Computed values

Formula  Space group  System  Theory  Result
La2Ir3AuSn4  P-4m2, #115  -  DFT-r2SCAN  bandwidth of hyperbolic dispersion 0.00 eV; mean imaginary part of the interband dielectric function from 800 to 2500 nm 37
Ba2SrSnO  Imma, #74  (121) face, top layer Ba (out of BaSr), then Sr (out of BaSr) and Ba2Sn2O2  r²SCAN+rVV10  surface energy σ 0.86 J/m²
Mg3As2  R-3c, #167  -  DFT-r2SCAN  main component V_zz of the EFG tensor at Mg 1.62 ×10²¹ V/m²; (V_xx − V_yy)/V_zz at the Mg site 0.12; Mg NQCC (absolute value) 7.81 MHz; highest-frequency Mg NQR line 2.33 MHz; main component V_zz of the EFG tensor at As -1.01 ×10²¹ V/m²; (V_xx − V_yy)/V_zz at the As site 0.00
marcasite-type OsTe2  -  -  r²SCAN+rVV10  calculated electronic band gap 0.75 eV